According to r²SCAN, rhombohedral NaSr3RhO6 (space group R-3c) has an EFG tensor eigenvalue Vzz for Na of -1.61 ×10²¹ V/m², a (Vxx − Vyy)/Vzz at the Na site of 0.16, an absolute value of the nuclear quadrupole coupling constant of sodium of 4.05 MHz, a highest-frequency Na NQR line of 2.03 MHz, an EFG tensor eigenvalue Vzz for Sr of -6.71 ×10²¹ V/m² and a (Vxx − Vyy)/Vzz at the Sr site of 0.39.